First-principles data

- BaNH (space group R3m): r2SCAN meta-GGA unit cell volume (hexagonal axes, Z = 3) 156.1 Å³
- orthorhombic AlB₃N₃Sb (space group Pmm2): revPBE+D3(BJ) unit cell volume 133.7 Å³, number of formula units Z 1, volume per atom 16.71 Å³
- tetragonal CuIn₅Se₈ (space group P4̄2m): r2SCAN+rVV10 unit cell volume 384.6 Å³, number of atoms in the cell 14
- LiLaP2O7 (space group I-4m2): PET-OMAD-S (machine-learned potential) (remark: doubtful: it relaxed to a cell whose proportions differ from the given one's by over 8%) unit cell volume (22 atoms) 239.1 Å³, volume per atom 10.87 Å³
- cubic TmIr (space group Pm3̄m): r2SCAN meta-GGA unit cell volume (2 atoms) 37.68 Å³
- Fe2Ga2VO8 (space group Cm): r2SCAN+U unit cell volume (26 atoms) 292.8 Å³, volume per atom 11.26 Å³
- AgSbF9 (space group P1): r2SCAN+rVV10 unit cell volume 146.8 Å³, number of formula units Z 1, volume per atom 13.35 Å³
- orthorhombic HfZr₃Pd₈ (space group Immm): PET-MAD-S 1.6 (machine-learned potential) unit cell volume 409.1 Å³, number of formula units Z 2